Calculated properties

## ordered Ga0.5Al0.5N (P3m1, trigonal)
DD-r²SCANH with spin-orbit coupling results
calculated E_gap: 4.95 eV

## C11H23N3OS2 (P-1, triclinic)
r²SCAN+rVV10 results
calculated E_gap: 3.13 eV

## TaCo2In (P4/mmm, tetragonal)
GGA-PBEsol results
calculated E_gap: 0.00 eV

## C2N4O4S3 (C2/c)
optB88-vdW results
calculated E_gap: 1.90 eV

## Zr3Ta3Ir2 (Pmm2)
r²SCAN results
calculated E_gap: 0.00 eV

## ScRbO2 (R-3m, rhombohedral)
evGW0@PBEsol results
calculated E_gap: 2.62 eV

## orthorhombic CaBi2Ta2O9, start: r²SCAN
GW (G₀W₀@r²SCAN) results
calculated E_gap: 4.71 eV

## Ba4PdPt (C2/c, monoclinic)
r²SCAN+rVV10 results
calculated E_gap: 0.00 eV